Q: What does r2SCAN give for hexagonal Eu3ClF6 (P63/m) (remark: the magnetic order is undecided)?
A: The total magnetic moment is 20.0 μB/formula unit.

Task: estimate the rSCAN result for rhombohedral CrTiN2 (R-3m).
Answer: total magnetic moment 2.04 μB/formula unit

Task: estimate the r2SCAN-L result for cubic chromic fluoride (Pm-3m) (remark: other calculations of this phase find no net moment).
Answer: total magnetic moment 3.00 μB/formula unit

Task: estimate the r2SCANh result for Ti8SbSi15O47F (P1).
Answer: total magnetic moment 0.00 μB/formula unit

Task: estimate the r2SCAN+rVV10 result for Gd3BiO4I4 (Amm2) (remark: the magnetic order is undecided).
Answer: total magnetic moment 0.00 μB/formula unit

Task: estimate the PBE+U result for cubic Ni2Mn2OF6 (Fd-3m).
Answer: total magnetic moment 0.00 μB/formula unit

Q: What does PBE give for tetragonal Ni4MgCaO8 (I-4) (remark: another spin order may be lower)?
A: The total magnetic moment is 4.00 μB/formula unit.

Q: What does r2SCAN give for tetragonal MgAg2SiTe4 (I-4)?
A: The total magnetic moment is 0.00 μB/formula unit.

Task: estimate the PBE+U result for Ca2GdIr2Ga7 (R-3m) (remark: another spin order may be lower).
Answer: total magnetic moment 7.26 μB/formula unit

Q: What does HSE06 give for orthorhombic Cd3NiO4 (Pmmm)?
A: The total magnetic moment is 0.00 μB/formula unit.

Task: estimate the rev-vdW-DF2 result for Hf2Bi (I4/mmm).
Answer: total magnetic moment 0.00 μB/formula unit

Q: What does HSE06 give for orthorhombic titanium oxide sulfate (Pnma)?
A: The total magnetic moment is 0.00 μB/formula unit.

Q: What does r2SCAN give for NaCu4F8 (C2/m)?
A: The total magnetic moment is 3.00 μB/formula unit.

Task: estimate the LDA+U result for orthorhombic AsVO4 (Cmcm) (remark: other calculations of this phase find no net moment).
Answer: total magnetic moment 2.00 μB/formula unit

Task: estimate the PBE result for cubic PtSiSb (P213).
Answer: total magnetic moment 0.00 μB/formula unit

Task: estimate the r2SCAN+rVV10 result for monoclinic Bi2B4O9 (C2).
Answer: total magnetic moment 0.00 μB/formula unit

Q: What does HSE06+D3 give for Cs2MgGeTe2Se2 (C2)?
A: The total magnetic moment is 0.00 μB/formula unit.

Q: What does r2SCAN give for orthorhombic AlFeHf (Imma)?
A: The total magnetic moment is 1.42 μB/formula unit.

Q: What does r2SCAN+U give for triclinic FeMgCa3NaSi4O14 (P1) (remark: the magnetic order is undecided)?
A: The total magnetic moment is 5.00 μB/formula unit.

Q: What does PBE give for hexagonal Pt2NdB (P6222) (remark: 4f moments left out)?
A: The total magnetic moment is 0.00 μB/formula unit.

Q: What does r2SCAN give for rhombohedral Co3Mn (R-3m)?
A: The total magnetic moment is 8.86 μB/formula unit.

Q: What does PBE+D3(BJ) give for monoclinic SnVSe4 (P2/m) (remark: another spin order may be lower)?
A: The total magnetic moment is 0.82 μB/formula unit.

Q: What does r2SCAN give for orthorhombic NiY (Cmcm)?
A: The total magnetic moment is 0.00 μB/formula unit.

Task: estimate the AM05 result for MgCrO2 (P4/mmm) (remark: not the ground state).
Answer: total magnetic moment 2.03 μB/formula unit

Q: What does LDA give for MnRu2PtNi4 (P4/mmm) (remark: another spin order may be lower)?
A: The total magnetic moment is 1.55 μB/formula unit.

Task: estimate the r2SCAN result for PbHgO3 (R-3c).
Answer: total magnetic moment 0.00 μB/formula unit

Q: What does OFR2 give for cubic Cu3Cr (Pm-3m)?
A: The total magnetic moment is 0.00 μB/formula unit.

Task: estimate the r2SCAN result for trigonal Nb2Sc2Li3C3 (P-3m1).
Answer: total magnetic moment 0.8 μB/formula unit

Task: estimate the r2SCAN result for hexagonal RuW6C7 (P63/mmc).
Answer: total magnetic moment 0.13 μB/formula unit

Task: estimate the rVV10 result for V3S5Se (P3m1) (remark: another spin order may be lower).
Answer: total magnetic moment 2.60 μB/formula unit

Task: estimate the r2SCAN result for trigonal Mg3SbN (P-3m1).
Answer: total magnetic moment 0.00 μB/formula unit

Task: estimate the r2SCAN result for monoclinic Mn4AgO8 (P2/m).
Answer: total magnetic moment 1.00 μB/formula unit